First-principles data

Formula, Symmetry, Method, Result, experimental value
SrRh2Bi2 intermetallic, I4/mmm, r2SCAN, ρ 9.40 g/cm3; cohesive energy E_c 3.87 eV per atom; density of states at the Fermi level 0.635 per eV per atom, -
Cs4P2O7, Amm2, r2SCAN, ρ 4.06 g/cm3; E_compound − E_competing phases 42 meV per atom; cohesive energy E_c 4.62 eV per atom, -
spinel TiCo2O4, Fd-3m, r²SCAN+U, ρ 5.06 g/cm3; E_compound − E_competing phases 32 meV per atom, density 5.1 g/cm³
LaHTe, P-6m2, r²SCAN+rVV10, ρ 6.50 g/cm3; E_compound − E_competing phases -109 meV per atom; cohesive energy E_c 4.53 eV per atom, -
GaInN2 (gallium indium nitride), P3m1, PBEsol, ρ 6.585 g/cm3; ⟨d_NN⟩ 2.010 Å; length of lattice vector a 3.354 Å; c-axis lattice parameter 11.00 Å; avg. NN distance at the In site (4 neighbors) 2.117 Å, -
chalcopyrite AgGaSe2, I-42d, r2SCAN, ρ 5.60 g/cm3; E_compound − E_competing phases -39 meV per atom; cohesive energy E_c 3.23 eV per atom, "density 5.84 g/cm³ (chalcopyrite, X-ray), cohesive energy 3.651 eV per atom (mass spectrometry)"
KNbWO6 (potassium niobium tungsten oxide), P3, r2SCAN, ρ 4.84 g/cm3; E_compound − E_competing phases 39 meV per atom; cohesive energy E_c 6.15 eV per atom, -
Cs2HfO3, Cmcm, r²SCAN+rVV10, ρ 6.48 g/cm3; E_compound − E_competing phases -82 meV per atom; cohesive energy E_c 5.56 eV per atom, -
B2 CdHo, -, r2SCAN, ρ 9.06 g/cm3; density of states at the Fermi level 0.81 per eV per atom, -
KCrNbF6 (potassium chromium niobium fluoride), I-4m2, r²SCAN+U, ρ 3.41 g/cm3; E_compound − E_competing phases 169 meV per atom, -
Li6NIBr2, C2/m, r2SCAN, ρ 2.85 g/cm3; E_compound − E_competing phases 18 meV per atom; cohesive energy E_c 2.97 eV per atom, -
FePdCu, Imm2, r2SCAN, ρ 9.64 g/cm3; E_compound − E_competing phases 49 meV per atom; cohesive energy E_c 4.28 eV per atom; density of states at the Fermi level 0.50 per eV per atom, -
Ba2LaInSe5 (barium lanthanum indium selenide), Cmc21, r²SCAN+rVV10, ρ 5.52 g/cm3; E_compound − E_competing phases 3 meV per atom; cohesive energy E_c 4.71 eV per atom, -
MgN6, Ama2, r2SCAN, ρ 1.29 g/cm3; E_compound − E_competing phases 324 meV per atom, -
ThBe2B2O7, Pmn21, PBEsol, ρ 6.40 g/cm3, -
UAu2Al2 intermetallic, C2/m, r2SCAN, ρ 10.66 g/cm3; E_compound − E_competing phases 148 meV per atom; cohesive energy E_c 4.28 eV per atom; density of states at the Fermi level 0.65 per eV per atom, -
KCd4P3 (potassium cadmium phosphide), R-3m, r2SCAN, ρ 4.92 g/cm3; E_compound − E_competing phases -32 meV per atom; cohesive energy E_c 2.22 eV per atom, -
Sr2NiRuO6 (strontium nickel ruthenium oxide), I4/m, r²SCAN+U, ρ 5.96 g/cm3; density of states at the Fermi level 0.48 per eV per atom, -
OH2SeCl2, P1, r²SCAN+rVV10, ρ 2.67 g/cm3; E_compound − E_competing phases 96 meV per atom; cohesive energy E_c 2.80 eV per atom, -
Te2Br, Pmmn, r2SCAN, ρ 4.68 g/cm3; E_compound − E_competing phases 29 meV per atom; cohesive energy E_c 2.11 eV per atom, "Te2Br (orthorhombic, Pnma): density 5.8 g/cm³"
HfZrIrGe, Pmmn, PBE, ρ 11.80 g/cm3; E_compound − E_competing phases 7 meV per atom; cohesive energy E_c 6.80 eV per atom; density of states at the Fermi level 0.59 per eV per atom, -
Na6AuBi2 intermetallic, P63/mcm, r2SCAN, ρ 5.19 g/cm3; E_compound − E_competing phases 182 meV per atom; cohesive energy E_c 1.91 eV per atom; density of states at the Fermi level 0.27 per eV per atom, -
YMgCu4 intermetallic, F-43m, r2SCAN, ρ 6.62 g/cm3; E_compound − E_competing phases -33 meV per atom; cohesive energy E_c 3.79 eV per atom; density of states at the Fermi level 0.39 per eV per atom, -
half-Heusler BiPtLa, -, r2SCAN, ρ 10.80 g/cm3; E_compound − E_competing phases -72 meV per atom; cohesive energy E_c 5.13 eV per atom; density of states at the Fermi level 0.01 per eV per atom, -
S3Cl2, C2/c, r²SCAN+rVV10, ρ 2.13 g/cm3; E_compound − E_competing phases 44 meV per atom; cohesive energy E_c 2.54 eV per atom, -
MgBa3Se2S3, P63/mcm, r²SCAN+rVV10, ρ 4.84 g/cm3; cohesive energy E_c 4.53 eV per atom; density of states at the Fermi level 0.201 per eV per atom, -
ThIr4B4 (thorium iridium boride), P42/n, r2SCAN, ρ 14.71 g/cm3; cohesive energy E_c 7.21 eV per atom; density of states at the Fermi level 0.30 per eV per atom, -
CrFeP2 (chromium iron phosphide), P21/m, r2SCAN, ρ 5.75 g/cm3; E_compound − E_competing phases 73 meV per atom; cohesive energy E_c 4.17 eV per atom; density of states at the Fermi level 0.42 per eV per atom, -
NaLiTl intermetallic, Cmcm, r2SCAN, ρ 5.34 g/cm3; E_compound − E_competing phases 55 meV per atom; cohesive energy E_c 1.74 eV per atom; density of states at the Fermi level 0.32 per eV per atom, -
Nb3Bi2, I4/mmm, r2SCAN, ρ 9.60 g/cm3; E_compound − E_competing phases -20 meV per atom; cohesive energy E_c 4.84 eV per atom; density of states at the Fermi level 0.55 per eV per atom, -
Ca2MnGaO5 (calcium manganese gallium oxide), Ima2, r²SCAN+U+rVV10, ρ 4.33 g/cm3; E_compound − E_competing phases -8 meV per atom; density of states at the Fermi level 0.06 per eV per atom, -
LaSbTe, P4/nmm, r²SCAN+rVV10, ρ 6.92 g/cm3; E_compound − E_competing phases 6 meV per atom; cohesive energy E_c 4.67 eV per atom; density of states at the Fermi level 0.227 per eV per atom, -